Crystal	Symmetry	Method	Result
TiAuF6	Fm-3m	r2SCAN	unit-cell volume 554.0 Å³; number of formula units Z 4
ordered W0.5Mo0.5Te2	Cm, No. 8	rVV10	unit-cell volume 320.7 Å³; number of atoms in the cell 12
SSeSn2	R-3m, No. 166	PBEsol	unit-cell volume (hexagonal axes) 1198 Å³; number of formula units Z 12
Fe2Th	Fd-3m, No. 227	PET-OMat-S (machine-learned potential)	unit-cell volume (24 atoms) 400.7 Å³
arsenic trihydroxide	R3, No. 146	HSE06	unit-cell volume (hexagonal axes, 21 atoms) 285.4 Å³
Br3ClIr	Cc, No. 9	r2SCAN+D3(BJ)	unit-cell volume 526.8 Å³; number of atoms in the cell 20; volume per atom 26.34 Å³
GaWCN	P3m1	AM05	unit-cell volume (Z = 1) 48.25 Å³; volume per atom 12.06 Å³
CaAl3	Pm-3m	r2SCAN	unit-cell volume 78.24 Å³; number of formula units Z 1; volume per atom 19.56 Å³
strontium zincate	Pna2_1, No. 33	MACE-MPA-0 (machine-learned potential)	unit-cell volume 262.2 Å³; number of formula units Z 4
Al3In5Sb8	R3m, No. 160	HSEsol+SOC	unit-cell volume (hexagonal axes) 1532 Å³; number of formula units Z 3; volume per atom 31.91 Å³
GeSbScSe4	R3m, No. 160	vdW-DF-C09	unit-cell volume (hexagonal axes, 21 atoms) 523.2 Å³
KBa2Nb2MoO9	P-3m1	r2SCANh	unit-cell volume 200.4 Å³; number of formula units Z 1
Mg3OsSc2	P4/mmm, No. 123	LDA	unit-cell volume 120.0 Å³; number of atoms in the cell 6
Br6ReV	P-31m, No. 162	r2SCAN+U	unit-cell volume 246.6 Å³; number of atoms in the cell 8
LaSbO4	I41/a	r2SCAN	unit-cell volume 344.1 Å³; number of atoms in the cell 24
Cu2GaO4Y	Imm2, No. 44	r2SCAN	unit-cell volume 421.0 Å³; number of formula units Z 4; volume per atom 13.15 Å³
monostrontium ruthenate	Imma, No. 74	MACE-MPA-0 (machine-learned potential)	unit-cell volume 251.1 Å³; number of atoms in the cell 20; volume per atom 12.55 Å³
Pd5AgGe2	Immm	r2SCAN	unit-cell volume 251.4 Å³; number of atoms in the cell 16
O7SrTa2Tl2	I4/mmm, No. 139	r2SCAN	unit-cell volume (24 atoms) 364.1 Å³; volume per atom 15.17 Å³
AuCuLa	P6_3/mmc, No. 194	r2SCAN	unit-cell volume 135.5 Å³; number of formula units Z 2
MgScSi2	P4/mmm, No. 123	MS-B86bl	unit-cell volume (Z = 1) 69.59 Å³; volume per atom 17.40 Å³
Ru3Ni	Pmm2	PBEsol	unit-cell volume 50.73 Å³; number of atoms in the cell 4
BaS2Sn	Pm, No. 6	r2SCAN+rVV10	unit-cell volume 111.4 Å³; number of formula units Z 1; volume per atom 27.84 Å³
N2O7Pt	P2_1/c, No. 14	r2SCAN+rVV10	unit-cell volume (80 atoms) 968.8 Å³